Computed values

At the r²SCAN level, Ir2TaGa (P4/mmm) shows a total magnetic moment of 0.00 μB/formula unit.

At the r²SCAN level, HfTa4WAs6 (P3m1) shows a total magnetic moment of 0.00 μB/formula unit.

According to r2SCAN+rVV10, Cs8AuTl3In5Ga3 (R-3) has a total magnetic moment of 0.00 μB/formula unit.

According to r²SCAN, SrPtAs2O5 (Cm) has a total magnetic moment of 0.00 μB/formula unit.